DFT results

Calculations on NbFe2Pt9 [P4/mmm] with r2SCAN yield a cell volume V (Z = 1) of 180.1 Å³. Calculations on Mg2Si [Fm-3m] with PBEsol yield a conventional cell volume of 253.0 Å³ and a number of formula units Z of 4. With HSEsol+SOC, we obtain for Ag3Cu [P63/mmc] a volume of the conventional unit cell of 125.2 Å³, a number of formula units Z of 2 and a volume per atom of 15.65 Å³. Calculations on Sc2Pt3Zn [P-3m1] with HSE06 yield a cell volume (Z = 1) of 99.73 Å³. Calculations on ordered KTe0.75Se0.25 [Pm] with r2SCAN yield a volume of the unit cell (8 atoms) of 277.1 Å³ and a volume per atom of 34.63 Å³. Calculations on GePbC2 [R3m] with MACE-MPA-0 (machine-learned potential) (remark: doubtful: it relaxed to a cell whose proportions differ from the given one's by over 8%) yield a unit cell volume (hexagonal axes, 12 atoms) of 205.7 Å³. Calculations on RbSr5Cr8P8 [P4/mmm] with r²SCAN+rVV10 yield a volume of the unit cell (22 atoms) of 496.3 Å³. Calculations on ZnC4H2O4·2H2O [Cc] with r²SCAN+rVV10 yield a unit cell volume (68 atoms) of 605.2 Å³. With MACE-MPA-0 (machine-learned potential), we obtain for Sr2P2O7 [C2/m] a unit-cell volume (22 atoms) of 334.0 Å³. Calculations on EuMgIn3 [I-4m2] with PBE yield a cell volume (Z = 2) of 277.6 Å³. Calculations on Pd6Pt3Ga [P21/m] with r2SCAN yield a unit cell volume of 297.6 Å³ and a number of atoms in the cell of 20. Calculations on CsNaZnS2 [C2/c] with PBEsol yield a unit cell volume (20 atoms) of 513.7 Å³ and a volume per atom of 25.69 Å³. With r²SCAN+rVV10, we obtain for Ag2Sn3Se8 [C2/m] a volume of the conventional unit cell (Z = 2) of 666.1 Å³. Calculations on PdCuSi4 [R-3m] with PBE yield a unit-cell volume (hexagonal axes) of 283.3 Å³, a number of atoms in the cell of 18 and a volume per atom of 15.74 Å³. Calculations on Ca5MnSe6 [C2/m] with MACE-MPA-0 (machine-learned potential) yield a conventional cell volume of 615.5 Å³ and a number of formula units Z of 2. Calculations on CsCuRuF6 [C2/c] with r2SCAN yield a cell volume V of 575.3 Å³, a number of atoms in the cell of 36 and a volume per atom of 15.98 Å³. With PET-MAD-S 1.6+D3(BJ) (machine-learned potential), we obtain for C8H6BrN3O2 [P-1] a cell volume of 432.1 Å³ and a number of formula units Z of 2. Calculations on Ru7Ni [P4/mmm] with LDA yield a conventional cell volume of 105.2 Å³ and a number of formula units Z of 1. Calculations on ordered Zr0.5Ti0.5O2 [P2/c] with LDA yield a conventional cell volume of 149.3 Å³ and a number of atoms in the cell of 12. Calculations on Nb10CoIr [C2/m] with HSE12s yield a unit cell volume (Z = 2) of 402.6 Å³. With HSE06, we obtain for Pb3Sn2SeTe4 [I4/mmm] a volume of the conventional unit cell (20 atoms) of 652.5 Å³. With rSCAN, we obtain for CsNa2I3 [P-3m1] a volume of the unit cell (Z = 1) of 244.2 Å³. Calculations on LaBrI2 [P21/m] with vdW-DF-cx yield a volume of the unit cell (8 atoms) of 276.4 Å³. With PBEsol, we obtain for CrB-type NiB a unit cell volume (Z = 4) of 62.72 Å³. Calculations on Ga2AlAs3 [Imm2] with r2SCAN yield a unit cell volume of 275.0 Å³, a number of formula units Z of 2 and a volume per atom of 22.92 Å³. Calculations on TaV2W3 [Amm2] with LDA yield a conventional cell volume of 177.6 Å³ and a number of atoms in the cell of 12. Calculations on LiAgSe [Pmn21] with PET-OMAD-S (machine-learned potential) yield a unit cell volume of 116.5 Å³ and a number of formula units Z of 2. Calculations on MnNiTiO4 [Imma] with PBEsol (remark: not the ground state) yield a unit cell volume (28 atoms) of 296.8 Å³. Calculations on B3NP2 [Imm2] with r2SCAN yield a unit cell volume of 115.4 Å³ and a number of atoms in the cell of 12. With PBE+D3(BJ), we obtain for 1T-SnSe2 a unit cell volume of 76.77 Å³, a number of atoms in the cell of 3 and a volume per atom of 25.59 Å³. With r²SCAN+rVV10, we obtain for SrNb4Se8 [C2/m] a unit-cell volume of 659.6 Å³ and a number of formula units Z of 2. With r2SCAN, we obtain for Ni5CoS8 [F-43m] a volume of the unit cell (Z = 4) of 847.8 Å³ and a volume per atom of 15.14 Å³.